{"formula": "ordered LaIn0.5Ga0.5", "sg": "Fm-3m", "xc": "SevenNet-0 (machine-learned potential)", "lowest ω_opt(Γ) (< 0 if imaginary) [cm⁻¹]": 62.95}
{"formula": "PbHgSTe", "sg": "Pmm2", "case": "using the CdHgSTe cell parameters", "xc": "PBEsol+D3(BJ)", "theoretical bandgap [eV]": 0.4}
{"formula": "V2W3Mo4", "sg": "P-3m1", "xc": "DFT-r2SCAN", "electronic DOS at the Fermi energy [per eV per atom]": 0.47}
{"formula": "Ti3TaC2", "sg": "R-3m", "xc": "MACE-MPA-0 (machine-learned potential)", "volume per atom [A^3/atom]": 13}
{"formula": "CaIrRuGe2", "sg": "I-4m2", "xc": "PET-OMat-S (machine-learned potential)", "second-order elastic constant C44 [GPa]": 49.68, "Poisson's ratio (Voigt–Reuss–Hill average)": 0.280, "isotropic aggregate VP [km/s]": 4.654, "polycrystalline shear wave velocity [km/s]": 2.574, "Debye temperature from elastic constants [K]": 323.1}
{"formula": "Fm-3m Pt(111) on R-3c TeO3(11-20), fit 2", "xc": "r²SCAN+rVV10", "d_min (film–substrate) [Å]": 1.98, "dipole potential step across the interface [eV]": -0.959}
{"formula": "Fe6AlSnC2", "sg": "P4/mmm", "case": "ordering with P4/mmm symmetry, 67% of pairs unlike", "xc": "RPA@PBEsol", "remark": "doubtful: it includes the strain energy of another functional's geometry", "energy relative to the ordered Fm-3m structure [meV/atom]": -0.023}
{"formula": "HgZn2S3", "sg": "Fdd2", "case": "lithium substituting for zinc, 8a site at x = 0, y = 0, z = 0.5, growth conditions giving the lowest defect formation energy", "xc": "r²SCAN with HSE06 band edges", "E_form (EF at midgap) [eV]": 0.06}
{"formula": "YCo2Cu", "sg": "R3m", "xc": "DFT-r2SCAN", "electronic DOS at the Fermi energy [per eV per atom]": 0.49}
{"formula": "HfPd9Cu2", "sg": "P4/mmm", "xc": "DFT-r2SCAN", "reflectivity (450 nm) [%]": 59, "reflectivity (550 nm) [%]": 56, "reflectivity (633 nm) [%]": 60, "reflectivity (650 nm) [%]": 60}
{"formula": "La5CuTi2O7S5", "sg": "Pnma", "case": "(101) slab, terminated by S (out of LaS) over La (out of LaS) and OS", "xc": "DFT-r2SCAN", "outward displacement of the outermost S atoms relative to the slab centre [Å]": 0.05}
{"formula": "Ca2Ti3O8", "sg": "C2/m", "case": "valence-band holes", "xc": "HSE06 + SOC", "thermopower at 300 K for a doping level of 1e+18 cm⁻³ [uV/K]": 708, "thermopower at 300 K for a doping level of 1e+19 cm⁻³ [uV/K]": 510, "thermopower at 300 K for a doping level of 1e+20 cm⁻³ [uV/K]": 316, "thermopower at 300 K for a doping level of 1e+21 cm⁻³ [uV/K]": 143}
{"formula": "Ca2Au3Si", "sg": "Pmm2", "xc": "DFT-r2SCAN", "mean Bader effective charge QB of Ca [e]": 1.45, "mean Bader effective charge QB of Au [e]": -0.99, "mean Bader effective charge QB of Si [e]": 0.08}
{"formula": "MgZn2CrN4", "sg": "Pmn21", "xc": "DFT-r2SCAN", "largest longitudinal piezoelectric stress constant [C m⁻²]": 0.82, "maximum longitudinal piezoelectric strain coefficient [pC/N]": 5.2, "maximum shear piezoelectric coefficient d [pC/N]": 9.4, "hydrostatic piezoelectric strain coefficient (magnitude) [pC/N]": 0.2, "maximum longitudinal piezoelectric voltage coefficient g33* [mV m/N]": 33.8, "(k_t²)_max [%]": 1.7}
{"formula": "YIr2Si2", "sg": "I4/mmm", "case": "neutral vacant iridium site, Ir-rich growth conditions", "xc": "DFT-r2SCAN", "energy of formation with atoms fixed at their unrelaxed positions [eV]": 2.81, "total magnetic moment change ΔM [μB]": 0.0}
{"formula": "aluminium tantalate (AlTaO4)", "sg": "C2/m", "case": "tantalum self-interstitial", "xc": "DFT-HSE06", "(+/2+) level relative to the valence band maximum [eV]": 3.99, "(+/2+) level's depth below the conduction band minimum [eV]": 1.76, "(0/+) level relative to the valence band maximum [eV]": 4.65, "(0/+) level's depth below the conduction band minimum [eV]": 1.10, "(-/0) level relative to the valence band maximum [eV]": 5.01, "(-/0) level's depth below the conduction band minimum [eV]": 0.73}
{"formula": "CaFeSi2O6", "sg": "C2/c", "xc": "r²SCAN+U", "percentage lattice strain Δa/a at 1% volume dilatation": 0.31, "percentage b-axis strain at 1% volumetric strain": 0.41, "Δc/c0 in percent at a ΔV/V0 of 1%": 0.38}
{"formula": "magnesium selenide (MgSe)", "sg": "P42/mnm", "case": "biaxial ε∥ = +1.6%, (100) plane", "xc": "G0W0+BSE", "n_BSE(589 nm)": 2.207, "measured": "unstrained MgSe (phase not stated): refractive index 2.42 (at 589 nm)"}
{"formula": "Li3Nb12O31", "sg": "Pm", "xc": "DFT-r2SCAN", "E_f [eV per atom]": -2.8}
{"formula": "Ba8Pt2AuIn", "sg": "P2/m", "xc": "DFT-r2SCAN", "E_f [eV per atom]": -0.6}
{"formula": "Tl3Tb2ErSe6", "sg": "C2/m", "xc": "r²SCAN+rVV10", "⟨V_Bader⟩(Tl) [Å3]": 30.3, "⟨V_Bader⟩(Tb) [Å3]": 17.0, "⟨V_Bader⟩(Er) [Å3]": 15.7, "⟨V_Bader⟩(Se) [Å3]": 33.4}
{"formula": "Ni3ZnC", "sg": "Pm-3m", "xc": "DFT-r2SCAN", "number of electrons in occupied 3d states per Ni atom": 8.8, "DOS-weighted average of E − EF over occupied Ni 3d states [eV]": -2.11, "number of electrons in occupied 3d states per Zn atom": 10, "DOS-weighted average of E − EF over occupied Zn 3d states [eV]": -7.25, "number of electrons in occupied 2p states per C atom": 3.6, "DOS-weighted average of E − EF over occupied C 2p states [eV]": -5.82}
{"formula": "In0.375Ga0.625N/In0.125Al0.875N on ZnO(0001)", "xc": "HSE06 + SOC", "remark": "this method failed a lab check: barrier for holes", "valence-band offset (first layer minus the second layer) [eV]": 0.728}
{"formula": "Ag2AuAsS4", "sg": "I-4", "case": "valence-band holes", "xc": "r²SCAN + SOC", "remark": "The undoped crystal's own electrons and holes change the coefficient by 10 μV/K or more up to 10¹⁸ per cm³ at 300 K, up to 10¹⁹ at 600 K and up to 10²⁰ at 900 K, and the second set's often at heavier doping and lower temperature too. Those values, of which some even have their sign reversed, hang on the gap, and on giving electrons and holes the same relaxation time. r2SCAN usually makes a gap too narrow. HSE06 gives these bands a gap of 0.83 eV", "maximum PF/τ at 300 K [×10¹⁰ W/(m K² s)]": 33, "maximum PF/τ at 600 K [×10¹⁰ W/(m K² s)]": 59, "maximum PF/τ at 900 K [×10¹⁰ W/(m K² s)]": 67}